With r2SCAN meta-GGA, we obtain for BaPd12Ge6 [R-3m] a plasma frequency of 3.15 eV, a rms Fermi velocity of 3.77 ×10⁵ m/s, a resistivity times mean free path of 20.5 ×10⁻¹⁶ Ω m², a lowest plasma frequency of 2.91 eV, a highest plasma frequency of 3.57 eV and a resistivity times mean free path along best axis of 16.4 ×10⁻¹⁶ Ω m². Calculations on Ru2Zn2P [P4/mbm] with r2SCAN meta-GGA yield a quadrupole coupling size (Zn) of 20.3 MHz, a highest NQR line (Zn) of 5.69 MHz, a field gradient Vzz (P) of 12.1 ×10²¹ V/m² and a field gradient's asymmetry (P) of 0.00. With r2SCAN meta-GGA, we obtain for Rh<sub>5</sub>Ga<sub>2</sub>As [Pbam, #55] a density of 10.85 g/cm³, an energy above competing phases of 12 meV/atom, a cohesive energy of 5.02 eV/atom and a states at Fermi level of 0.67 per eV per atom. With HSE06 hybrid DFT, we obtain for ScAl<sub>2</sub>N<sub>3</sub> [P3m1, #156] (under 16 GPa) a calculated smallest direct gap of 4.332 eV. Calculations on InGaP<sub>2</sub>(110) with a NbC overlayer with r2SCAN meta-GGA yield an interface energy of 0.57 J/m². With r²SCAN+rVV10, we obtain for C<sub>2</sub>H<sub>9</sub>P<sub>2</sub>O<sub>6</sub>N [P-1, #2] a bulk modulus of 27 GPa. Calculations on the N<sub>Si</sub> defect in alpha-trisilicon tetranitride (Wyck. 6c, x/a = 0.08, y/b = 0.51, z/c = 0) with r²SCAN with HSE06 band edges (remark: further charges may be stable) yield a transition level above valence band (+1/0) of 1.22 eV, a transition level below conduction band (+1/0) of 4.92 eV, a transition level above valence band (0/-1) of 3.17 eV, a transition level below conduction band (0/-1) of 2.97 eV, a transition level above valence band (-1/-2) of 3.56 eV and a transition level below conduction band (-1/-2) of 2.57 eV. With HSE06 hybrid DFT, we obtain for RbCrTe<sub>2</sub> [R3m, #160] a calculated least direct gap of 1.50 eV and a calculated band gap with spin-orbit coupling of 0.50 eV. Calculations on Cs<sub>2</sub>Cu<sub>2</sub>CrS<sub>4</sub> [P4<sub>2</sub>/mcm, #132] with r2SCAN meta-GGA yield a field gradient Vzz (S) of -4.63 ×10²¹ V/m², a field gradient's asymmetry (S) of 0.22, a quadrupole coupling size (S) of 7.76 MHz and a highest NQR line (S) of 3.91 MHz. Calculations on ditungsten trinitride [P6<sub>3</sub>/mmc, #194] (under 1.5 GPa) with r²SCAN+D3(BJ)-ATM+SOC yield a density of states within about 0.2 eV of the Fermi level of 0.364 states/eV per atom. With r2SCAN meta-GGA, we obtain for cristobalite-type boron orthophosphate [I-4, #82] a rms displacement along one axis (B, 0 K) of 5.0 pm, a rms displacement along one axis (B, 300 K) of 6.9 pm, a rms displacement along one axis (O, 0 K) of 5.3 pm, a rms displacement along one axis (O, 300 K) of 7.9 pm, a rms displacement along one axis (P, 0 K) of 3.8 pm and a rms displacement along one axis (P, 300 K) of 6.0 pm. With r²SCAN with HSE06 band edges, we obtain for interstitial H in TiSn3O8 [Immm] (remark: further charges may be stable) a zero phonon line (hole capture at charge 0) of 3.10 eV, a relaxation energy (hole capture at charge 0) of 0.78 eV, a mean phonon energy (hole capture at charge 0) of 78 meV, a lower bound on the Huang Rhys factor (hole capture at charge 0) of 10.0, a classical barrier to nonradiative capture (hole capture at charge 0) of 1.74 eV and an emission peak if radiative (hole capture at charge 0) of 2.33 eV.